Ca₂MgMoO₆ in P2₁/c, monoclinic, n-type conduction by HSE06 with spin–orbit coupling -> Seebeck coefficient α for a doping density of 1e+18/cm³ at 300 K -592 uV/K, Seebeck coefficient α for a doping density of 1e+19/cm³ at 300 K -396 uV/K, Seebeck coefficient α for a doping density of 1e+20/cm³ at 300 K -224 uV/K, Seebeck coefficient α for a doping density of 1e+21/cm³ at 300 K -113 uV/K
CaIn₂F₈ in C2/m, monoclinic, n-type conduction by r2SCAN with spin–orbit coupling -> Seebeck coefficient α for a doping density of 1e+18/cm³ at 300 K -424 uV/K, Seebeck coefficient α for a doping density of 1e+19/cm³ at 300 K -232 uV/K, Seebeck coefficient α for a doping density of 1e+20/cm³ at 300 K -79 uV/K
Ta3N5 in Cmcm, electrons by HSE06 with spin–orbit coupling -> Seebeck coefficient α for a doping density of 1e+18/cm³ at 300 K -473 uV/K, Seebeck coefficient α for a doping density of 1e+19/cm³ at 300 K -279 uV/K, Seebeck coefficient α for a doping density of 1e+20/cm³ at 300 K -115 uV/K, Seebeck coefficient α for a doping density of 1e+21/cm³ at 300 K -31 uV/K
ZnBe₂S₃ in Fdd2, orthorhombic, valence-band holes by r2SCAN with spin–orbit coupling -> Seebeck coefficient α for a doping density of 1e+18/cm³ at 300 K 563 uV/K, Seebeck coefficient α for a doping density of 1e+19/cm³ at 300 K 368 uV/K, Seebeck coefficient α for a doping density of 1e+20/cm³ at 300 K 194 uV/K, Seebeck coefficient α for a doping density of 1e+21/cm³ at 300 K 67 uV/K
Dion–Jacobson CsNdTa₂O₇ in P4/mmm, tetragonal, valence-band holes by hybrid DFT (HSE06) -> Seebeck coefficient α for a doping density of 1e+18/cm³ at 300 K 675 uV/K, Seebeck coefficient α for a doping density of 1e+19/cm³ at 300 K 477 uV/K, Seebeck coefficient α for a doping density of 1e+20/cm³ at 300 K 281 uV/K, Seebeck coefficient α for a doping density of 1e+21/cm³ at 300 K 101 uV/K
SrSnS₂ in Cm, monoclinic, n-type conduction by r2SCAN with spin–orbit coupling (remark: The undoped crystal's own electrons and holes change the coefficient by 10 μV/K or more up to 10¹⁸ per cm³ at 900 K, and the second set's often at heavier doping and lower temperature too. Those values hang on the gap, and on giving electrons and holes the same relaxation time. r2SCAN usually makes a gap too narrow. HSE06 gives these bands a gap of 0.82 eV) -> Seebeck coefficient α for a doping density of 1e+18/cm³ at 300 K -392 uV/K, Seebeck coefficient α for a doping density of 1e+19/cm³ at 300 K -200 uV/K, Seebeck coefficient α for a doping density of 1e+20/cm³ at 300 K -61 uV/K
Ca₆Si₂O in Fm-3m, cubic, valence-band holes by HSE06 with spin–orbit coupling -> Seebeck coefficient α for a doping density of 1e+18/cm³ at 300 K 645 uV/K, Seebeck coefficient α for a doping density of 1e+19/cm³ at 300 K 447 uV/K, Seebeck coefficient α for a doping density of 1e+20/cm³ at 300 K 256 uV/K, Seebeck coefficient α for a doping density of 1e+21/cm³ at 300 K 97 uV/K
AgAlTeSe in I2₁2₁2₁, orthorhombic, valence-band holes by HSE06 with spin–orbit coupling -> Seebeck coefficient α for a doping density of 1e+18/cm³ at 300 K 461 uV/K, Seebeck coefficient α for a doping density of 1e+19/cm³ at 300 K 278 uV/K, Seebeck coefficient α for a doping density of 1e+20/cm³ at 300 K 148 uV/K, Seebeck coefficient α for a doping density of 1e+21/cm³ at 300 K 78 uV/K
Pt₃In₂ in P6₃/mmc, hexagonal, n-type conduction by r2SCAN with spin–orbit coupling (remark: The undoped crystal's own electrons and holes change the coefficient by 10 μV/K or more up to 10²¹ per cm³ at 300 K, up to 10²¹ at 600 K and up to 10²¹ at 900 K, and the second set's often at heavier doping and lower temperature too. Those values, of which some even have their sign reversed, hang on the overlap, and on giving electrons and holes the same relaxation time) -> Seebeck coefficient α for a doping density of 1e+18/cm³ at 300 K 3 uV/K, Seebeck coefficient α for a doping density of 1e+19/cm³ at 300 K 3 uV/K, Seebeck coefficient α for a doping density of 1e+20/cm³ at 300 K 0 uV/K, Seebeck coefficient α for a doping density of 1e+21/cm³ at 300 K -19 uV/K
BiSc3S6 in P21/m, holes by HSE06 with spin–orbit coupling -> Seebeck coefficient α for a doping density of 1e+18/cm³ at 300 K 528 uV/K, Seebeck coefficient α for a doping density of 1e+19/cm³ at 300 K 331 uV/K, Seebeck coefficient α for a doping density of 1e+20/cm³ at 300 K 147 uV/K, Seebeck coefficient α for a doping density of 1e+21/cm³ at 300 K 38 uV/K
RbCu₂VS₄ in Ama2, orthorhombic, valence-band holes by r2SCAN with spin–orbit coupling (remark: The undoped crystal's own electrons and holes change the coefficient by 10 μV/K or more up to 10¹⁸ per cm³ at 900 K, and the second set's often at heavier doping and lower temperature too. Those values hang on the gap, and on giving electrons and holes the same relaxation time. r2SCAN usually makes a gap too narrow) -> Seebeck coefficient α for a doping density of 1e+18/cm³ at 300 K 646 uV/K, Seebeck coefficient α for a doping density of 1e+19/cm³ at 300 K 449 uV/K, Seebeck coefficient α for a doping density of 1e+20/cm³ at 300 K 264 uV/K, Seebeck coefficient α for a doping density of 1e+21/cm³ at 300 K 130 uV/K
LaTiNbO₆ in C2, monoclinic, n-type conduction by r2SCAN with spin–orbit coupling (remark: The electrons are so heavy that they may hop rather than move in bands, which the calculation assumes) -> Seebeck coefficient α for a doping density of 1e+18/cm³ at 300 K -726 uV/K, Seebeck coefficient α for a doping density of 1e+19/cm³ at 300 K -527 uV/K, Seebeck coefficient α for a doping density of 1e+20/cm³ at 300 K -331 uV/K, Seebeck coefficient α for a doping density of 1e+21/cm³ at 300 K -149 uV/K
Dy2O2S in P-3m1, electrons by hybrid DFT (HSE06) -> Seebeck coefficient α for a doping density of 1e+18/cm³ at 300 K -493 uV/K, Seebeck coefficient α for a doping density of 1e+19/cm³ at 300 K -297 uV/K, Seebeck coefficient α for a doping density of 1e+20/cm³ at 300 K -124 uV/K, Seebeck coefficient α for a doping density of 1e+21/cm³ at 300 K -39 uV/K
BiOS in I4/mmm, electrons by HSE06 with spin–orbit coupling -> Seebeck coefficient α for a doping density of 1e+18/cm³ at 300 K -398 uV/K, Seebeck coefficient α for a doping density of 1e+19/cm³ at 300 K -205 uV/K, Seebeck coefficient α for a doping density of 1e+20/cm³ at 300 K -58 uV/K
Sr3Ga2As4 in C2/c, electrons by r2SCAN with spin–orbit coupling (remark: The undoped crystal's own electrons and holes change the coefficient by 10 μV/K or more up to 10¹⁸ per cm³ at 900 K, and the second set's often at heavier doping and lower temperature too. Those values hang on the gap, and on giving electrons and holes the same relaxation time. r2SCAN usually makes a gap too narrow. HSE06 gives these bands a gap of 1.31 eV) -> Seebeck coefficient α for a doping density of 1e+18/cm³ at 300 K -435 uV/K, Seebeck coefficient α for a doping density of 1e+19/cm³ at 300 K -244 uV/K, Seebeck coefficient α for a doping density of 1e+20/cm³ at 300 K -106 uV/K, Seebeck coefficient α for a doping density of 1e+21/cm³ at 300 K -63 uV/K
Ca₃SeS₂ in P-3m1, trigonal, n-type conduction by r2SCAN with spin–orbit coupling -> Seebeck coefficient α for a doping density of 1e+18/cm³ at 300 K -501 uV/K, Seebeck coefficient α for a doping density of 1e+19/cm³ at 300 K -305 uV/K, Seebeck coefficient α for a doping density of 1e+20/cm³ at 300 K -129 uV/K, Seebeck coefficient α for a doping density of 1e+21/cm³ at 300 K -33 uV/K